Computed values

crystal, symmetry, functional, unit cell volume (8 atoms) [Å³]
TiGe, F-43m, DFT (PBEsol), 191.3